According to r²SCAN+rVV10, ScIrPdIn [No. 119] has a unit cell volume of 133.9 Å³ and a number of formula units Z of 2.

According to r²SCAN, InNbO4 [No. 216] has a cell volume V of 707.2 Å³ and a number of formula units Z of 4.

At the HSE level, W2VCo2Si4 [No. 156] shows a cell volume V of 128.4 Å³, a number of formula units Z of 1 and a volume per atom of 14.27 Å³.

At the PET-OMat-S (machine-learned potential) level, ZnHg2S2Se [Cmc21] shows a unit cell volume (Z = 4) of 616.7 Å³.